Simulation summary

[r2SCAN meta-GGA] YScCF2 (P3m1): unit cell volume = 66.55 Å³, number of formula units Z = 1
[DFT (PBEsol)] SnCSi₁₄ (P4̄2m, no. 111): unit cell volume (Z = 1) = 307.2 Å³
[r2SCAN+U+rVV10] MnCrF₇ (C222₁, no. 20): conventional cell volume (36 atoms) = 394.2 Å³
[r2SCAN+rVV10] Pb₂GeS₄ (P2₁/c, no. 14): conventional cell volume (Z = 4) = 714.3 Å³
[SevenNet-l3i5 (machine-learned potential)] M'-YTaO₄ (P2/c, no. 13): unit-cell volume (Z = 2) = 152.4 Å³, volume per atom = 12.70 Å³
[r2SCAN+rVV10] xenotime YPO₄: unit-cell volume = 284.6 Å³, number of formula units Z = 4
[DFT (PBEsol)] tetragonal BaO₂: unit cell volume = 96.18 Å³, number of formula units Z = 2
[r2SCAN meta-GGA] ordered Sn₀.₅Ge₀.₂₅Si₀.₂₅ (R3m, no. 160): unit cell volume (hexagonal axes, 12 atoms) = 336.0 Å³